| crystal | space group | method | conventional cell volume [Å³] | number of atoms in the cell | volume per atom [Å³] |
|---|---|---|---|---|---|
| tetragonal AgF₄La | P4/mmm, no. 123 | PET-MAD-S 1.6 (machine-learned potential) | 94.91 | 6 | 15.82 |